DFT results

Compound, Symmetry, Case, Theory, Result
La2NiRu intermetallic, "Amm2, orthorhombic", -, r2SCAN meta-GGA, mean Bader charge (La) 1.15 e; mean Bader charge (Ni) -0.98 e; mean Bader charge (Ru) -1.32 e
CaTaO2, C2/m, on the lattice of CaVO2, TASK, density of states within about 0.4 eV of the Fermi level 0.336 states/eV per atom
Sr2Mg2In3 intermetallic, "Cmcm, orthorhombic", -, r2SCAN meta-GGA, nearest neighbours (In–In) 2.81 Å; nearest neighbours (Mg–In) 2.97 Å; nearest neighbours (Sr–In) 3.46 Å
cesium tungsten oxide CsWO3, "Pm-3m, cubic", -, r2SCAN meta-GGA, least plasma energy over polarisations 4.98 eV; ratio of the second-greatest to the greatest of the three principal plasma energies 1; share of sunlight that a flat surface absorbs 38 %; transmittance of daylight through a film 10 nm thick 97 %; plasmonic quality −ε1/ε2 at 633 nm 2.87; reflectance at 633 nm 71 %